| Compound | Space group | Method | Result |
|---|---|---|---|
| Y3Ni2Zn | P4/mmm | r2SCAN | electrons per atom (filled shells, Y 4d) 2.3; band centre from the Fermi level (filled shells, Y 4d) -2.00 eV; electrons per atom (filled shells, Ni 3d) 8.9; band centre from the Fermi level (filled shells, Ni 3d) -1.80 eV; electrons per atom (filled shells, Zn 3d) 9.9; band centre from the Fermi level (filled shells, Zn 3d) -7.32 eV |
| Na$_{2}$YNpO$_{6}$ | P2$_{1}$/c, monoclinic | r2SCAN | electrons per atom (filled shells, Y 4d) 1.1; band centre from the valence band top (filled shells, Y 4d) -2.34 eV; electrons per atom (filled shells, Np 6d) 1.8; band centre from the valence band top (filled shells, Np 6d) -3.08 eV; electrons per atom (filled shells, Np 5f) 3.5; band centre from the valence band top (filled shells, Np 5f) -1.89 eV |
| LiCeSn$_{2}$ | Cmcm, orthorhombic | r2SCAN | electrons per atom (filled shells, Ce 5d) 2.1; band centre from the Fermi level (filled shells, Ce 5d) -2.11 eV; electrons per atom (filled shells, Ce 4f) 1.2; band centre from the Fermi level (filled shells, Ce 4f) -0.66 eV; electrons per atom (filled shells, Sn 5s) 1.4; band centre from the Fermi level (filled shells, Sn 5s) -7.62 eV |
| La$_{3}$Fe$_{2}$Al$_{3}$ | C2/m, monoclinic | r2SCAN | electrons per atom (filled shells, La 5d) 2.3; band centre from the Fermi level (filled shells, La 5d) -1.95 eV; electrons per atom (filled shells, La 4f) 0.2; band centre from the Fermi level (filled shells, La 4f) -1.25 eV; electrons per atom (filled shells, Fe 3d) 6.8; band centre from the Fermi level (filled shells, Fe 3d) -2.29 eV |
| MgRu$_{4}$Sn$_{6}$ | I$\bar{4}$2m, tetragonal | r2SCAN | electrons per atom (filled shells, Ru 4d) 7.6; band centre from the Fermi level (filled shells, Ru 4d) -2.05 eV; electrons per atom (filled shells, Sn 5s) 1.4; band centre from the Fermi level (filled shells, Sn 5s) -7.25 eV; electrons per atom (filled shells, Sn 5p) 2.5; band centre from the Fermi level (filled shells, Sn 5p) -2.93 eV |
| Cs3La2YTe6 | C2/m | r2SCAN+rVV10 | electrons per atom (filled shells, Cs 5p) 6.0; band centre from the valence band top (filled shells, Cs 5p) -8.38 eV; electrons per atom (filled shells, La 5d) 1.8; electrons per atom (filled shells, La 4f) 0.2; band centre from the valence band top (filled shells, La 4f) -0.73 eV; electrons per atom (filled shells, Y 4d) 1.8 |
| MnSnGeO5 | C2/c | r2SCAN+U | electrons per atom (filled shells, Mn 3d) 5.1; band centre from the valence band top (filled shells, Mn 3d) -2.30 eV; electrons per atom (filled shells, Sn 5s) 0.6; band centre from the valence band top (filled shells, Sn 5s) -7.18 eV; electrons per atom (filled shells, Sn 5p) 0.9; band centre from the valence band top (filled shells, Sn 5p) -4.59 eV |
| Mg$_{2}$Ga$_{4}$Sn | P$\bar{1}$, triclinic | r2SCAN | electrons per atom (filled shells, Sn 5p) 2.7; band centre from the Fermi level (filled shells, Sn 5p) -2.87 eV |
| Mn2VAl | P4/mmm | r2SCAN | electrons per atom (filled shells, Mn 3d) 5.7; band centre from the Fermi level (filled shells, Mn 3d) -2.89 eV; electrons per atom (filled shells, V 3d) 3.9; band centre from the Fermi level (filled shells, V 3d) -2.13 eV; electrons per atom (filled shells, Al 3p) 2.8; band centre from the Fermi level (filled shells, Al 3p) -3.46 eV |
| YCuAsO | P4/nmm | r2SCAN | electrons per atom (filled shells, As 4p) 4.1; band centre from the Fermi level (filled shells, As 4p) -2.93 eV; electrons per atom (filled shells, O 2p) 4.9; band centre from the Fermi level (filled shells, O 2p) -4.09 eV |
| Sc$_{3}$Hf | Pmm2, orthorhombic | r2SCAN | electrons per atom (filled shells, Sc 3d) 1.8; band centre from the Fermi level (filled shells, Sc 3d) -0.95 eV; electrons per atom (filled shells, Hf 5d) 3.2; band centre from the Fermi level (filled shells, Hf 5d) -1.02 eV |
| MgZr2Ir5B2 | P4/mbm | r2SCAN | electrons per atom (filled shells, Zr 4d) 2.9; band centre from the Fermi level (filled shells, Zr 4d) -3.63 eV; electrons per atom (filled shells, Ir 5d) 8.0; band centre from the Fermi level (filled shells, Ir 5d) -3.86 eV; electrons per atom (filled shells, B 2p) 2.6; band centre from the Fermi level (filled shells, B 2p) -5.60 eV |
| Sc$_{4}$GaAlN$_{2}$ | P$\bar{6}$m2, hexagonal | r2SCAN | electrons per atom (filled shells, Al 3p) 2.4; band centre from the Fermi level (filled shells, Al 3p) -2.02 eV; electrons per atom (filled shells, N 2p) 4.2; band centre from the Fermi level (filled shells, N 2p) -4.04 eV |
| K$_{2}$PbTe$_{3}$O$_{12}$ | R$\bar{3}$m, rhombohedral | r2SCAN | electrons per atom (filled shells, K 3p) 6.0; band centre from the valence band top (filled shells, K 3p) -11.47 eV; electrons per atom (filled shells, Pb 6s) 0.9; band centre from the valence band top (filled shells, Pb 6s) -7.06 eV; electrons per atom (filled shells, Pb 6p) 0.9; band centre from the valence band top (filled shells, Pb 6p) -3.77 eV |
| LiAg$_{4}$F$_{7}$ | P1, triclinic | r2SCAN | electrons per atom (filled shells, Ag 4d) 9.6; band centre from the valence band top (filled shells, Ag 4d) -1.83 eV; electrons per atom (filled shells, F 2p) 5.7; band centre from the valence band top (filled shells, F 2p) -3.73 eV |
| Tl3NpSe4 | C2/c | r2SCAN+rVV10 | electrons per atom (filled shells, Tl 6s) 1.8; band centre from the valence band top (filled shells, Tl 6s) -4.75 eV; electrons per atom (filled shells, Tl 6p) 1.1; electrons per atom (filled shells, Np 6d) 2.2; electrons per atom (filled shells, Np 5f) 3.9; band centre from the valence band top (filled shells, Np 5f) -1.30 eV |